Computed values

Within r2SCAN+U, delafossite AgFeO2 in R-3m is found to have an elastic constant (C11) of 223 GPa, an elastic constant (C12) of 82.5 GPa, an elastic constant (C13) of 92.3 GPa, an elastic constant (C33) of 406 GPa, an elastic constant (C44) of 11.5 GPa and an elastic constant (C14) of 0.2 GPa.
Within r2SCAN meta-GGA, Mo2As3 in #12 is found to have an elastic constant (C11) of 174 GPa, an elastic constant (C12) of 108 GPa, an elastic constant (C13) of 46.2 GPa, an elastic constant (C22) of 188 GPa, an elastic constant (C23) of 90.6 GPa and an elastic constant (C33) of 287 GPa.
ZrSi2-type HfGe2 was studied in r2SCAN meta-GGA, where its elastic constant (C11) equals 215 GPa, its elastic constant (C12) equals 73.2 GPa, its elastic constant (C13) equals 89.8 GPa, its elastic constant (C22) equals 175 GPa, its elastic constant (C23) equals 75.0 GPa and its elastic constant (C33) equals 241 GPa.
Within r2SCAN meta-GGA, TiW in #59 is found to have an elastic constant (C44) of 84.4 GPa, an elastic constant (C55) of 65.1 GPa and an elastic constant (C66) of 55.3 GPa.
K2LiBO3 in #5 was studied in r2SCAN meta-GGA, where its elastic constant (C11) equals 89.1 GPa, its elastic constant (C12) equals 44.4 GPa, its elastic constant (C13) equals 36.9 GPa, its elastic constant (C22) equals 72.2 GPa, its elastic constant (C23) equals 32.7 GPa and its elastic constant (C33) equals 69.0 GPa.
C8H8Cl2CuN4O8 in #15 was studied in r2SCAN+rVV10, where its elastic constant (C11) equals 39.2 GPa, its elastic constant (C12) equals 13.8 GPa, its elastic constant (C13) equals 20.4 GPa, its elastic constant (C22) equals 65.3 GPa, its elastic constant (C23) equals 46.6 GPa and its elastic constant (C33) equals 70.1 GPa.
Within r2SCAN meta-GGA, Pr5Ru2O12 in #12 is found to have an elastic constant (C11) of 273 GPa, an elastic constant (C12) of 99.2 GPa, an elastic constant (C13) of 112 GPa, an elastic constant (C22) of 246 GPa, an elastic constant (C23) of 101 GPa and an elastic constant (C33) of 226 GPa.
Within r2SCAN+rVV10, Ag2SbF8 in #12 is found to have an elastic constant (C44) of 5.2 GPa, an elastic constant (C55) of 16.8 GPa, an elastic constant (C66) of 0.9 GPa, an elastic constant (C15) of -7.2 GPa, an elastic constant (C25) of 0.6 GPa and an elastic constant (C35) of -22.0 GPa.
Within r2SCAN meta-GGA, Sr8Rh3RuO16 in #82 is found to have an elastic constant (C16) of -2.7 GPa.
Within r2SCAN meta-GGA, Y6Se5S in C2/m is found to have an elastic constant (C46) of 25.4 GPa.
In2SnMoO8 in Cmmm was studied in r2SCAN meta-GGA, where its elastic constant (C44) equals 59.4 GPa, its elastic constant (C55) equals 102 GPa and its elastic constant (C66) equals 28.4 GPa.
Zn5SeS4 in #156 was studied in r2SCAN meta-GGA, where its elastic constant (C11) equals 123 GPa, its elastic constant (C12) equals 56.2 GPa, its elastic constant (C13) equals 42.9 GPa, its elastic constant (C33) equals 146 GPa, its elastic constant (C44) equals 28.3 GPa and its elastic constant (C14) equals -0.3 GPa.
Sc4Pd3Zn2 in #12 was studied in r2SCAN meta-GGA, where its elastic constant (C46) equals -0.8 GPa.
Within r2SCAN meta-GGA, Y6Ge2AsS3 in #12 is found to have an elastic constant (C44) of 74.6 GPa, an elastic constant (C55) of 47.5 GPa, an elastic constant (C66) of 47.5 GPa, an elastic constant (C15) of 14.2 GPa, an elastic constant (C25) of -6.0 GPa and an elastic constant (C35) of -4.4 GPa.
Ti3V3Pd2 in Pmm2 was studied in r2SCAN meta-GGA, where its elastic constant (C44) equals 63.2 GPa, its elastic constant (C55) equals 65.3 GPa and its elastic constant (C66) equals 64.6 GPa.
MgHg4S5 in #156 was studied in r2SCAN+rVV10, where its elastic constant (C11) equals 80.9 GPa, its elastic constant (C12) equals 54.0 GPa, its elastic constant (C13) equals 46.9 GPa, its elastic constant (C33) equals 93.4 GPa, its elastic constant (C44) equals 12.0 GPa and its elastic constant (C14) equals 0.0 GPa.
Within r2SCAN meta-GGA, BaSm2CuO5 in Pnma is found to have an elastic constant (C11) of 228 GPa, an elastic constant (C12) of 82.3 GPa, an elastic constant (C13) of 85.5 GPa, an elastic constant (C22) of 269 GPa, an elastic constant (C23) of 70.5 GPa and an elastic constant (C33) of 175 GPa.
Na2In2B2P4O16(OH)2 in #14 was studied in r2SCAN meta-GGA, where its elastic constant (C44) equals 39.9 GPa, its elastic constant (C55) equals 35.1 GPa, its elastic constant (C66) equals 31.6 GPa, its elastic constant (C15) equals 0.8 GPa, its elastic constant (C25) equals -1.4 GPa and its elastic constant (C35) equals -9.4 GPa.
Within r2SCAN+U, MgZrV2O6 in P1 is found to have an elastic constant (C44) of 91.0 GPa, an elastic constant (C55) of 84.6 GPa, an elastic constant (C66) of 87.6 GPa, an elastic constant (C14) of 2.0 GPa, an elastic constant (C15) of 1.2 GPa and an elastic constant (C16) of -12.8 GPa.
Within r2SCAN meta-GGA, MgGa2GeN4 in #121 is found to have an elastic constant (C11) of 267 GPa, an elastic constant (C12) of 133 GPa, an elastic constant (C13) of 148 GPa, an elastic constant (C33) of 242 GPa, an elastic constant (C44) of 152 GPa and an elastic constant (C66) of 138 GPa.
Fe2AlSi in #225 was studied in r2SCAN meta-GGA, where its elastic constant (C11) equals 404 GPa, its elastic constant (C12) equals 160 GPa and its elastic constant (C44) equals 161 GPa.
Within r2SCAN meta-GGA, CaMgGe in P-62m is found to have an elastic constant (C11) of 109 GPa, an elastic constant (C12) of 20.4 GPa, an elastic constant (C13) of 23.9 GPa, an elastic constant (C33) of 107 GPa and an elastic constant (C44) of 48.1 GPa.
Within r2SCAN meta-GGA, PrNiC2 in #38 is found to have an elastic constant (C11) of 206 GPa, an elastic constant (C12) of 77.2 GPa, an elastic constant (C13) of 83.9 GPa, an elastic constant (C22) of 330 GPa, an elastic constant (C23) of 124 GPa and an elastic constant (C33) of 280 GPa.
Na4TiO4 in #2 was studied in r2SCAN meta-GGA, where its elastic constant (C24) equals 8.3 GPa, its elastic constant (C25) equals 0.3 GPa, its elastic constant (C26) equals 3.0 GPa, its elastic constant (C34) equals 3.0 GPa, its elastic constant (C35) equals -9.1 GPa and its elastic constant (C36) equals 2.6 GPa.
Gd2TiO5 in #14 was studied in r2SCAN meta-GGA, where its elastic constant (C46) equals 2.4 GPa.
Ta2VF12 in #2 was studied in r2SCAN+U+rVV10, where its elastic constant (C24) equals 1.3 GPa, its elastic constant (C25) equals -0.1 GPa, its elastic constant (C26) equals 0.9 GPa, its elastic constant (C34) equals -0.4 GPa, its elastic constant (C35) equals -4.5 GPa and its elastic constant (C36) equals 2.3 GPa.
Within r2SCAN meta-GGA, YGe2 in #8 is found to have an elastic constant (C44) of 39.4 GPa, an elastic constant (C55) of 28.2 GPa, an elastic constant (C66) of 69.6 GPa, an elastic constant (C15) of -1.8 GPa, an elastic constant (C25) of 2.6 GPa and an elastic constant (C35) of 2.5 GPa.
Within r2SCAN meta-GGA, CaHfTaIr2 in #119 is found to have an elastic constant (C11) of 207 GPa, an elastic constant (C12) of 128 GPa, an elastic constant (C13) of 114 GPa, an elastic constant (C33) of 212 GPa, an elastic constant (C44) of 39.7 GPa and an elastic constant (C66) of 74.9 GPa.
Within r2SCAN meta-GGA, Ca4CuGa3 in Pmm2 is found to have an elastic constant (C44) of 27.3 GPa, an elastic constant (C55) of 25.8 GPa and an elastic constant (C66) of 34.6 GPa.
Within r2SCAN meta-GGA, YRuB2 in Pnma is found to have an elastic constant (C11) of 328 GPa, an elastic constant (C12) of 81.9 GPa, an elastic constant (C13) of 124 GPa, an elastic constant (C22) of 382 GPa, an elastic constant (C23) of 137 GPa and an elastic constant (C33) of 330 GPa.
Within r2SCAN meta-GGA, Yb2IrGe2 in #12 is found to have an elastic constant (C44) of 49.7 GPa, an elastic constant (C55) of 51.1 GPa, an elastic constant (C66) of 42.4 GPa, an elastic constant (C15) of -4.4 GPa, an elastic constant (C25) of 5.9 GPa and an elastic constant (C35) of 8.3 GPa.
Y6As5 in #12 was studied in r2SCAN+rVV10, where its elastic constant (C46) equals 16.0 GPa.